compound  symmetry  system  method  remark  O K-edge XANES first-peak cross section (BSE) [Mb]
Ta3O7F  Cmmm, #65  element: O, site: O2  the Bethe-Salpeter equation for an X-ray absorption spectrum (on r2SCAN's bands)  at one of O's 3 sites  2.82
RbRuOF5  P1, #1  -  the Bethe-Salpeter equation for an X-ray absorption spectrum (on r2SCAN's bands)  -  6.74